Computed values

formula, symmetry, functional, result
cesium hydride (CsH), Pm-3m, r2SCAN+rVV10, electron Fröhlich coupling constant α 1.80; binding energy of the large electron polaron 163.3 meV; Fröhlich coupling constant for holes 1.82; Fröhlich polaron binding energy for holes 165.1 meV; static dielectric constant ε0 in the Fröhlich polaron model 11.4; average energy of the polar LO modes 89 meV
Ga₃Po₂Br₅, P1, r2SCAN+rVV10, electron Fröhlich coupling constant α 1.52; binding energy of the large electron polaron 25.4 meV; static dielectric constant ε0 in the Fröhlich polaron model 8.6; average energy of the polar LO modes 16 meV
Rb₂ZnS₂, Ibam, r2SCAN+rVV10, electron Fröhlich coupling constant α 1.67; binding energy of the large electron polaron 48.1 meV; average energy of the polar LO modes 28 meV; static dielectric constant ε0 in the Fröhlich polaron model 7.3
NaBi₃O₄I₂, Amm2, r²SCAN, electron Fröhlich coupling constant α 2.33; binding energy of the large electron polaron 76.0 meV; average energy of the polar LO modes 32 meV; electronic dielectric constant used for the polaron calculation 5.78